DFT results

1. anti-CdI2-type Ti2O (#164), (0001) surface plane, outermost layer half a plane of O, subsurface Ti: r²SCAN surface energy per unit area 1.81 J/m²
2. monoclinic Li5BeMn2N3S (#7), (010) surface plane: r²SCAN (remark: perhaps lowered by a distortion) surface energy per unit area 0.99 J/m²
3. trigonal LiFeRhSi3 (lithium iron rhodium silicide) (#164), (0001) surface plane: r²SCAN surface energy per unit area 0.42 J/m²
4. tetragonal Be6SnTe8 (beryllium tin telluride) (#111), (102) surface plane: r²SCAN+rVV10 (remark: may be polar) surface energy per unit area 0.58 J/m²
5. trigonal Ge2Te3 (#162), (10-13) surface plane: r²SCAN surface energy per unit area 0.11 J/m²
6. PbSn2 (C2/m), (100) surface: r²SCAN surface energy per unit area 0.50 J/m²